DFT results

LiCeSbO (P4/nmm); r2SCAN; energy of formation: -2.0 eV/atom
Cs$_2$RbBiTe$_3$ (P2$_1$3), temperature: 300; r2SCAN+rVV10; lattice thermal conductivity in its best direction at 300 K by the Boltzmann equation in r2SCAN: 0.15 W/(m K); mean lattice thermal conductivity with one isotope of each element at 300 K by the Boltzmann equation in r2SCAN: 0.15 W/(m K); share of the heat-carrying phonons' scattering that is by four-phonon collisions at 300 K by the Boltzmann equation in r2SCAN: 15.6 %; free path beyond which half of the heat is carried at 300 K by the Boltzmann equation in r2SCAN: 6.2 nm; lattice thermal conductivity along a at 300 K by the Boltzmann equation in r2SCAN: 0.15 W/(m K); lattice thermal conductivity along b at 300 K by the Boltzmann equation in r2SCAN: 0.15 W/(m K)
hexagonal CeCo2Zn (P6_3/mmc, #194); r2SCAN; largest atomic moment: 1.63 μB; magnetisation: 0.00 T; size of the spin polarisation at Fermi level: 0.00 %
Sr$_6$AsP$_2$N (P2$_1$/c); r2SCAN+rVV10; bulk over shear modulus: 2.21; longitudinal sound speed: 4.27 km/s; transverse sound speed: 2.27 km/s; mean sound speed: 2.54 km/s; Debye temperature: 244 K; minimum lattice thermal conductivity: 0.51 W/(m K)
Mn2Ni3Zn (P4/mmm); r2SCAN; permittivity at 633 nm (ε1): -2.3; permittivity at 633 nm (ε2): 14
Li$_2$SrCu$_2$As$_2$ (R-3m); r2SCAN; nearest neighbours (Cu–As): 2.43 Å; nearest neighbours (Li–As): 2.65 Å; nearest neighbours (Sr–As): 3.23 Å
Ba$_5$Mg$_6$ (P-6m2); PBEsol (remark: without LO-TO splitting); top optical phonon: 248 cm-1
ZrCuGeAs (P4/nmm); r2SCAN; states at the Fermi level per eV per atom of its element (Zr 4d): 0.38; states at the Fermi level per eV per atom of its element (Cu 3d): 0.075; states at the Fermi level per eV per atom of its element (Ge 4s): 0.007; states at the Fermi level per eV per atom of its element (Ge 4p): 0.24; states at the Fermi level per eV per atom of its element (As 4s): 0.052; states at the Fermi level per eV per atom of its element (As 4p): 0.19